Within the Boltzmann equation for a metal (on r²SCAN's electron-phonon coupling, with PBEsol's spin-orbit correction), KIn2Sb2 (R-3m) (spin-orbit: if heavy) is found to have a phonon-limited resistivity at 300 K in r2SCAN, with any correction for spin-orbit coupling of 102.20 μΩ cm, a phonon-limited resistivity at 300 K along the best direction of 74.91 μΩ cm, a ratio of the highest to the lowest resistivity by direction of 5.03, a mean free path of electrons at 300 K in r2SCAN, with any correction for spin-orbit coupling of 5.7 nm, a Drude lifetime of the electrons at 300 K in r2SCAN, with any correction for spin-orbit coupling of 12.5 fs and a resistivity at 300 K of a square wire 8 nm wide in r2SCAN, with any correction for spin-orbit coupling of 114.7 μΩ cm.